Simulation summary

Li₂RaSe₂ [I4/mmm, no. 139] was studied in r2SCAN, where its energy above hull (E_hull) equals 10 meV per atom, its cohesive energy E_c equals 3.68 eV atom⁻¹, its D_calc equals 5.47 g/cm3 and its formation energy with SOC equals -1.745 eV atom⁻¹. Within r2SCAN, TiIrGe [P-6m2, no. 187] is found to have a N(E) within ~0.4 eV of E_F of 0.615 states/eV per atom.